When Ba2Ga3Bi2 (C2/m) is calculated with r²SCAN+rVV10, the Vzz(Ba) is -3.10 ×10²¹ V/m², the η of the EFG at Ba is 0.44, the size of the Ba NMR quadrupolar coupling CQ is 17.7 MHz, the highest ν_NQR(Ba) is 9.13 MHz, the Vzz(Bi) is 54.1 ×10²¹ V/m² and the η of the EFG at Bi is 0.58.
We ran r²SCAN on Na3Ag3ZnCl8 (R-3m) and found that its Vzz(Na) is 0.29 ×10²¹ V/m², its η of the EFG at Na is 0.59, its size of the Na NMR quadrupolar coupling CQ is 0.741 MHz, its highest ν_NQR(Na) is 0.391 MHz, its Vzz(Ag) is 2.03 ×10²¹ V/m² and its η of the EFG at Ag is 0.63.
We ran r²SCAN+rVV10 on TiSnF6 (P2/c) and found that its Vzz(Ti) is 4.55 ×10²¹ V/m², its η of the EFG at Ti is 0.06, its size of the Ti NMR quadrupolar coupling CQ is 27.2 MHz, its highest ν_NQR(Ti) is 5.83 MHz, its Vzz(Sn) is -15.9 ×10²¹ V/m² and its η of the EFG at Sn is 0.45.
We ran r²SCAN+rVV10 on C14H18ClNO2 (P-1) and found that its Vzz(N) is -10.8 ×10²¹ V/m², its η of the EFG at N is 0.03, its size of the N NMR quadrupolar coupling CQ is 5.32 MHz, its highest ν_NQR(N) is 4.03 MHz, its Vzz(Cl) is 34.3 ×10²¹ V/m² and its η of the EFG at Cl is 0.10.
We ran r²SCAN on MgHf2Cu6 (P6/mmm) and found that its Vzz(Mg) is -0.51 ×10²¹ V/m², its η of the EFG at Mg is 0.00, its size of the Mg NMR quadrupolar coupling CQ is 2.46 MHz, its highest ν_NQR(Mg) is 0.737 MHz, its Vzz(Hf) is 3.63 ×10²¹ V/m² and its η of the EFG at Hf is 0.00.
We ran r²SCAN on Y6IrIn2 (Amm2) and found that its Vzz(In) is 17.2 ×10²¹ V/m², its size of the In NMR quadrupolar coupling CQ is 320 MHz and its highest ν_NQR(In) is 53.3 MHz.
We ran r²SCAN+rVV10 on Tl3Sc2InSe6 (C2/m) and found that its Vzz(Sc) is 0.079 ×10²¹ V/m², its η of the EFG at Sc is 0.22, its size of the Sc NMR quadrupolar coupling CQ is 0.419 MHz, its highest ν_NQR(Sc) is 0.089 MHz, its Vzz(In) is -0.32 ×10²¹ V/m² and its η of the EFG at In is 0.19.
When Mo2IrB2 (P4/mbm) is calculated with r²SCAN, the Vzz(Mo) is 5.72 ×10²¹ V/m², the η of the EFG at Mo is 0.27, the size of the Mo NMR quadrupolar coupling CQ is 3.04 MHz, the highest ν_NQR(Mo) is 0.901 MHz and the η of the EFG at B is 0.84.
When Ni2CoO2(BO3) (Pbam) is calculated with r²SCAN+U, the Vzz(Co) is 5.68 ×10²¹ V/m², the η of the EFG at Co is 0.20, the size of the Co NMR quadrupolar coupling CQ is 57.7 MHz, the highest ν_NQR(Co) is 12.3 MHz, the Vzz(B) is 2.65 ×10²¹ V/m² and the η of the EFG at B is 0.08.
We ran r²SCAN on Y2RuGa8 (P4/mmm) and found that its Vzz(Y) is -0.94 ×10²¹ V/m², its η of the EFG at Y is 0.00, its Vzz(Ru) is -1.25 ×10²¹ V/m², its η of the EFG at Ru is 0.00, its size of the Ru NMR quadrupolar coupling CQ is 13.9 MHz and its highest ν_NQR(Ru) is 4.17 MHz.
We ran r²SCAN on CuAlGe2S6 (C2/c) and found that its Vzz(Cu) is -1.13 ×10²¹ V/m², its η of the EFG at Cu is 0.36, its size of the Cu NMR quadrupolar coupling CQ is 6.03 MHz, its highest ν_NQR(Cu) is 3.08 MHz, its Vzz(Al) is 0.99 ×10²¹ V/m² and its η of the EFG at Al is 0.92.
When MoNi2Si2 (P4/mbm) is calculated with r²SCAN, the Vzz(Mo) is 2.91 ×10²¹ V/m², the η of the EFG at Mo is 0.00, the size of the Mo NMR quadrupolar coupling CQ is 1.55 MHz, the highest ν_NQR(Mo) is 0.464 MHz, the Vzz(Ni) is 1.80 ×10²¹ V/m² and the η of the EFG at Ni is 0.56.